Calculated properties

| Crystal | Symmetry | Case | Theory | Remark | avg. in-plane stress (+ = tension) [GPa] |
|---|---|---|---|---|---|
| SrLaCuO$_4$ | Cmmm, #65 | -0.8% biaxial strain in the (001) plane | PBEsol | doubtful | -1.969 |